At the r2SCAN level, CoVWN$_{4}$ (#156) shows a total magnetic moment per formula unit of 0.09 μB.
According to r2SCAN, K$_{3}$V$_{2}$F$_{9}$ (#190) (remark: another spin order may be lower) has a total magnetic moment of 4.00 μB per formula unit.
At the r2SCAN level, MgHBr (#166) shows a total magnetic moment of 0.00 μB per formula unit.
According to r2SCAN, CrPt$_{6}$Al (#123) has a net magnetic moment of 3.02 μB/formula unit.
According to r2SCAN+D4, BiSbTe$_{3}$ (#160) has a total spin moment of 0.00 μB per formula unit.
At the r2SCAN level, LiPdB (#216) shows a total spin moment per formula unit of 0.00 μB.
At the optB86b-vdW level, AgCO$_{3}$ (#12) shows a net magnetic moment of 0.00 μB/formula unit.
According to PBEsol, VCo$_{4}$Ga$_{3}$ (#139) (remark: other calculations of this phase find no net moment) has a magnetic moment of 2.22 μB per formula unit.
At the r2SCAN+rVV10 level, MoPt3Sb12 (R-3) shows a net magnetic moment of 0.00 μB per formula unit.
At the WC level, Cr$_{3}$FeAl$_{4}$ (#123) (remark: not the ground state) shows a net moment of 8.77 μB/formula unit.
According to r2SCAN, Ti$_{2}$V$_{4}$C$_{5}$ (#10) has a magnetic moment of 0.00 μB per formula unit.
At the r2SCAN+rVV10 level, Cs2PtZn (P-3m1) shows a magnetic moment of 0.00 μB/formula unit.
According to r2SCAN, HfZrNi2 (Pmma) has a total spin moment of 0.00 μB per formula unit.
At the PBEsol level, MgIn2Te4 (I-4) shows a magnetic moment per formula unit of 0.00 μB.
At the HISS level, NdIrSi$_{3}$ (#107) (remark: other calculations of this phase find no net moment) shows a net magnetic moment of 3.00 μB per formula unit.
According to r2SCAN+rVV10, BaGa$_{4}$Se$_{7}$ (#7) has a magnetic moment of 0.00 μB per formula unit.
According to r2SCAN, K4MgBeSi4O12 (I-4) has a total magnetic moment per formula unit of 0.00 μB.
According to r2SCAN, BaAl$_{2}$ (#141) has a magnetic moment of 0.85 μB/formula unit.
According to r2SCAN, Zn$_{2}$BeO$_{3}$ (#15) has a net magnetic moment of 0.00 μB/formula unit.
According to r2SCAN+rVV10, Ti$_{2}$VSiP$_{5}$ (#14) has a net magnetic moment of 0.00 μB per formula unit.
According to r2SCAN, CuCr$_{5}$Se$_{8}$ (#216) has a total spin moment of 15.00 μB per formula unit.
According to r2SCAN+U+rVV10, Ti2I3Cl3 (Amm2) has a total spin moment per formula unit of 0.00 μB.
At the r2SCAN level, Ti3WC4 (R-3m) shows a total magnetic moment per formula unit of 0.00 μB.
According to r2SCAN, ZnCrWO$_{7}$ (#4) has a net magnetic moment of 0.00 μB per formula unit.